DFT results

At the r²SCAN+rVV10 level, cubic TmMg(100) on a cubic ZrN(100) substrate shows a separation work of 2.17 J/m², a shortest distance across the interface of 2.44 Å and a work function of the film minus that of the substrate of 1.01 eV.

According to MVS, Ta4MoIr3 in #139 (at the lattice parameters of Zr4MoIr3) (remark: doubtful: a control may not isolate what it is meant to, or may not be quite as described) has a DOS near E_F (about ±0.2 eV) of 1.067 states/eV per atom.

At the r²SCAN level, Ca2ScRuO6 in #14 shows a pressure derivative of the band gap of -5.1 meV/GPa, a calculated bandgap volume deformation potential α_V of 0.86 eV, a calculated V(∂E_g^dir/∂V) of 0.70 eV, a volume dependence of the magnetic moment, ∂ln m/∂ln V of 0.12 and a bulk modulus of elasticity of 169 GPa.

At the r²SCAN level, Sc2Pt3Si2 in #55 shows a rigidity modulus of 98.2 GPa, a tensile modulus of 249 GPa, a negative ratio of transverse to axial strain of 0.27, a theoretical density of 10.8 g cm⁻³, a bulk modulus of elasticity of 179 GPa and a Ranganathan–Ostoja-Starzewski anisotropy index of 0.13.

At the PET-OMAD-S (machine-learned potential) level, MoSi2-type Ti2Pd in I4/mmm (+2.25% shear strain between [100] and [001]) shows an energy difference ΔE with respect to the unstrained lattice of 2.148 meV/atom and a shear stress of 1.952 GPa.

At the r²SCAN level, BaSb2B2O7 in #155 (T/K = 300) shows a phonon frequency at which cumulative κ_lat reaches 50% of the total of 55 cm-1.

At the r²SCAN+U level, RhVOF4 in #7 (remark: the magnetic order is undecided) shows a max. atomic moment of 1.71 μB, a μ_0M_s of 0.29 T, a Fermi-level spin polarization magnitude of 99 % and an energetic preference for ferromagnetism over the lowest-lying alternative ordering of 1 meV per magnetic atom.

According to r²SCAN+rVV10, Rb2K2OAt2 in I4/mmm has a principal EFG component V_zz at the Rb site of -7.84 ×10²¹ V/m², an electric field gradient asymmetry η at the rubidium nucleus of 0.00, a magnitude of C_Q(Rb) of 25.3 MHz, a highest nuclear quadrupole resonance frequency of rubidium of 12.7 MHz, a principal EFG component V_zz at the K site of -7.63 ×10²¹ V/m² and an electric field gradient asymmetry η at the potassium nucleus of 0.07.

At the r²SCAN+rVV10 level, CsTbMgTe3 in Cmcm shows a m*_DOS (electrons) of 0.75 m₀, a N_c at 300 K of 1.6e+19 cm^-3, an energy separation between the two lowest conduction bands of 0.20 eV, an effective mass (holes) of 0.57 m₀, a hole DOS effective mass of 0.91 m₀ and an effective density of states at the valence band edge at 300 K of 2.2e+19 cm^-3.

According to r²SCAN, CaWB4 in #191 has a principal EFG component V_zz at the Ca site of -2.39 ×10²¹ V/m², an electric field gradient asymmetry η at the calcium nucleus of 0.00, a magnitude of C_Q(Ca) of 2.36 MHz, a highest nuclear quadrupole resonance frequency of calcium of 0.506 MHz, a principal EFG component V_zz at the W site of -3.89 ×10²¹ V/m² and an electric field gradient asymmetry η at the tungsten nucleus of 0.00.

At the r²SCAN level, cinnabar-type HgSe (remark: signs depend on the cell's orientation) shows a second-order non-linear optical coefficient d11 of -32.6 pm/V.

According to BLYP, MgAg2GeSe4 in Fmm2 (remark: doubtful: it includes the strain energy of another functional's geometry) has a configurational energy (I-4 ordering taken as zero) of 19.45 meV/atom.

According to r²SCAN+rVV10, SeOCl2 in #14 has a formation energy from the elements of -0.61 eV atom⁻¹.

According to r²SCAN+U shifted to the HSE06 gap, La3CoO6 in #36 has a refractive index for 589 nm light polarised parallel to the a-axis of 2.01, a real part of the refractive index for E ∥ b at 589 nm of 2.07 and a refractive index at 589 nm for light polarized along c of 2.11.

According to r²SCAN+rVV10, PdVTe4 in #8 has an elastic constant C11 of 45.3 GPa, an elastic constant C12 of 31.6 GPa, an elastic constant C13 of 21.1 GPa, an elastic constant C22 of 97.3 GPa, an elastic constant C23 of 24.2 GPa and an elastic constant C33 of 77.0 GPa.

According to HSE, the Sb vacancy (V_Sb) in Ag2BiSbSe4 in #74 has an ε(0/-1) − E_v of 0.00 eV, an E_c − ε(0/-1) of 0.66 eV, an ε(-1/-2) − E_v of 0.00 eV, an E_c − ε(-1/-2) of 0.66 eV, an ε(-2/-3) − E_v of 0.00 eV and an E_c − ε(-2/-3) of 0.66 eV.

According to r²SCAN, Y3MgRh2 in #123 has a DOS(E_F) of 0.56 per eV per atom.

At the PET-OMAD-S (machine-learned potential) level, ordered Sn0.25Si0.75 in #164 (+1.5% [0001] uniaxial strain) shows a mean atomic volume of 23.5 A^3/atom.

At the r²SCAN+rVV10 level, Na3CrV2Te6 in #12 shows a principal EFG component V_zz at the Cr site of 1.70 ×10²¹ V/m², an electric field gradient asymmetry η at the chromium nucleus of 0.86, a magnitude of C_Q(Cr) of 6.15 MHz, a highest nuclear quadrupole resonance frequency of chromium of 3.43 MHz, a principal EFG component V_zz at the V site of -2.33 ×10²¹ V/m² and an electric field gradient asymmetry η at the vanadium nucleus of 0.40.

At the r²SCAN level, Co3Ni in Pmm2 shows a DOS(E_F) of 0.79 per eV per atom.

According to r²SCAN, MnRh6Ir in #123 has a Mn 3d orbital occupancy per atom of 5.5, an occupied Mn 3d band center relative to the Fermi level of -2.96 eV, a Rh 4d orbital occupancy per atom of 8.2, an occupied Rh 4d band center relative to the Fermi level of -3.09 eV, an Ir 5d orbital occupancy per atom of 7.8 and an occupied Ir 5d band center relative to the Fermi level of -3.78 eV.

According to r²SCAN, Rh2FeAl in #123 has a mean interband ε″ (800–2500 nm) of 32.

At the r²SCAN level, Ca5Cu2N4 in #130 shows a pressure derivative of the band gap of -8.4 meV/GPa, a calculated bandgap volume deformation potential α_V of 0.60 eV, a calculated V(∂E_g^dir/∂V) of 0.65 eV and a bulk modulus of elasticity of 71.5 GPa.

According to r²SCAN, Zr2RhAl3 in R-3m (remark: metallic, and in good metals electrons carry most of the heat) has a bulk-to-shear modulus ratio of 1.59, a longitudinal speed of sound of 6.66 km s⁻¹, a transverse elastic wave velocity v_t of 3.90 km s⁻¹, an average elastic wave velocity v_m of 4.32 km s⁻¹, a characteristic Debye temperature Θ of 500 K and an amorphous limit of the lattice thermal conductivity of 1.2 W/m-K.